Calculated properties

Within DFT-r2SCAN, Mg$_{21}$Ta$_{10}$N$_{30}$ (space group Cm, no. 8) is found to have a unit cell volume (Z = 2) of 1276 Å³.
Within DFT-r2SCAN, Sc$_3$Ir$_2$In (space group P4/mmm, no. 123) is found to have a unit cell volume of 112.3 Å³, a number of formula units Z of 1 and a volume per atom of 18.72 Å³.
NiTeO$_3$ (space group Pnma, no. 62) was studied in r2SCAN+U, where its unit cell volume equals 234.8 Å³ and its number of atoms in the cell equals 20.
Within DFT (LDA), KSnSe$_2$S (space group P-1, no. 2) is found to have a unit cell volume (10 atoms) of 281.2 Å³ and a volume per atom of 28.12 Å³.
CsLiAs$_2$O$_6$ (space group P1, no. 1) was studied in DFT-r2SCAN, where its unit cell volume equals 353.0 Å³, its number of formula units Z equals 2 and its volume per atom equals 17.65 Å³.
Within PET-OMAD-S (machine-learned potential), CuS (space group F-43m, no. 216) is found to have a unit cell volume of 134.7 Å³, a number of atoms in the cell of 8 and a volume per atom of 16.84 Å³.
Within DFT-PBEsol, La$_2$Cu$_3$Si (space group P6$_3$/mmc, no. 194) is found to have a unit cell volume (12 atoms) of 212.4 Å³ and a volume per atom of 17.70 Å³.
CF$_4$ (space group C2/c, no. 15) was studied in HSE06+D3, where its unit cell volume (20 atoms) equals 268.3 Å³ and its volume per atom equals 13.41 Å³.
Within r2SCAN+rVV10, Rb$_2$ZrPdAs$_2$ (space group P4$_2$/nmc, no. 137) is found to have a unit cell volume of 321.5 Å³ and a number of atoms in the cell of 12.
Within rev-vdW-DF2, PbSnBr$_4$ (space group C2/m, no. 12) is found to have a unit cell volume (Z = 2) of 421.3 Å³ and a volume per atom of 35.11 Å³.
NiS (space group P6$_3$/mmc, no. 194) was studied in DFT-r2SCAN, where its unit cell volume (8 atoms) equals 112.2 Å³ and its volume per atom equals 14.03 Å³.
Mo2NbReS8 (space group P3m1) was studied in PBE+D3(BJ), where its unit cell volume equals 210.0 Å³, its number of formula units Z equals 1 and its volume per atom equals 17.50 Å³.